Simulation summary

formula & space group & case & functional & binding energy (BE) of one additional H atom [eV] & relaxation volume of one H interstitial [Å^3] & change in total magnetization of the cell upon insertion of one H atom [μ_B] \\
\hline
cubic IrSi & P213, No. 198 & hydrogen in an interstitial position (H_i) & r2SCAN & -1.61 & 4.3 & 0.00 \\
orthorhombic Gd4NiTe2 & Pnma, No. 62 & hydrogen in an interstitial position (H_i) & r2SCAN & 1.02 & -0.9 & -0.80 \\